Simulation summary

Co2PdNi2 in R-3m; EAM (force field); atomic volume: 12.0 Å^3/atom
Ti2O3 in Pbcn, start: r²SCAN; spin-polarised G0W0@r2SCAN (with PBEsol+U's spin-orbit coupling added); exchange splitting of the conduction band edge from G0W0 on top of r2SCAN including spin-orbit coupling: 0.00 eV; position of the lowest empty d state relative to the CBM from r²SCAN-based G₀W₀ with spin-orbit coupling: 0.00 eV
MFM-300(V(III)) (C16H8O10V2); r2SCAN+rVV10 and HSE06 (remark: signs depend on the cell's orientation); piezoelectric constant e14: -0.04 C/m2
VMn6Al5 in Immm; DFT-r2SCAN; ρλ along the worst axis: 18.3 ×10⁻¹⁶ Ω m²; spin polarization of the current: 57 %
DyRhIn5 (112) surface in P4/mmm, terminated by 2 In, with DyRhIn beneath; DFT-r2SCAN; surface relaxation Δz of the outer In atoms (relative to the slab center, outward positive): 0.16 angstrom
Tl2CaHfO6 in R3; DFT-r2SCAN; energy above the convex hull: 65 meV/atom; E_coh: 5.12 eV per atom; density: 8.61 g cm⁻³; formation energy E_f calculated with spin–orbit coupling (SOC): -2.134 eV per atom
ZrCuSiAs-type LaZnAsO, O antisite on the As site (OAs), in the growth that favours it most; r2SCAN with HSE06 band edges; E_form at the VBM (q = +1): 1.01 eV; E_form at the VBM (q = -1): 2.58 eV
HfPdCu in I4mm; DFT-PBEsol; electronic density of states near the Fermi level (within about 0.2 eV): 0.397 states/eV per atom; average Fermi velocity: 4.937 10⁵ m/s; shear modulus (VRH average): 62.12 GPa; polycrystalline Young's modulus (Hill): 165.9 GPa; elastic modulus C11: 203.6 GPa; elastic modulus C12: 159.3 GPa
Sc6MnAl2 in P-62m; DFT-r2SCAN; Al quadrupolar coupling magnitude: 12.8 MHz; highest Al NQR frequency: 3.85 MHz
In(110)/InSe(0001) (P-6m2); r2SCAN+rVV10 (remark: this method failed a lab check: work of separation); W_sep: 0.310 J m⁻²
RuAg2O2F4 in C2/m, -3% biaxial strain in the (010) plane; DFT-PBEsol (remark: doubtful: it relaxed to a cell whose proportions differ from the given one's by over 8%); atomic volume: 15.0 Å^3/atom
NiB4O7 in Cmcm; r2SCAN+U; b-axis hole effective mass: 1.8 m_0; hole effective mass along [001]: 2.0 m_0; mh* along a: 2.9 m_0
MgCoZn in Imma; DFT-r2SCAN; net magnetic moment μ: 0.00 μB/atom
Ni2PtZn in I-4m2; DFT-r2SCAN; ΔEf: -0.26 eV per atom
Sr2Pb3 in P4/mbm; DFT-r2SCAN; imaginary part of the interband dielectric function at 0.5 eV: 33; imaginary part of the interband dielectric function at 0.75 eV: 17; imaginary part of the interband dielectric function at 1 eV: 18; imaginary part of the interband dielectric function at 1.25 eV: 26; imaginary part of the interband dielectric function at 1.5 eV: 25; imaginary part of the interband dielectric function at 2 eV: 17
phosphorus(III) iodide in P-31m; r2SCAN+rVV10; atomic volume: 35.3 Å^3/atom